DFT results

With PBEsol+DMFT, we obtain for NiCuSb2 (space group P-3m1) (+1% biaxial strain in the (11-20) plane) an electronic heat capacity coefficient γ of 3.932 mJ/(mol K²). Calculations on Hf2VTe6 (space group C2/m) with PBEsol+DMFT yield an electronic heat capacity coefficient γ of 62.802 mJ/(mol K²). With PBEsol+DMFT, we obtain for Nb2Ni (space group C2/m) an electronic heat capacity coefficient γ of 6.846 mJ/(mol K²). Calculations on 2H-NbS2 (space group P6_3/mmc) with PBEsol+DMFT yield an electronic heat capacity coefficient γ of 7.713 mJ/(mol K²). In experiments on it, the Sommerfeld coefficient is 18 mJ/(mol K²) (2H, approximate value).